Pd₂SnO₆ (space group No. 12), for T = 600 K by r2SCAN+rVV10 → κ_lat 22 W m⁻¹ K⁻¹, κ_lat without phonon-isotope scattering 23 W m⁻¹ K⁻¹, κ_lat (grain size 100 nm) 15 W m⁻¹ K⁻¹, lattice thermal diffusivity αL 6.9 mm²/s, isochoric volumetric heat capacity 3.22 MJ/(m³ K), anharmonic phonon linewidth as a percentage of phonon frequency (weighted by heat capacity) 1.2
MnZrO₃ (space group No. 161) by r2SCAN+U → energy above hull (E_hull) 28 meV per atom, ρ 5.28 g/cm³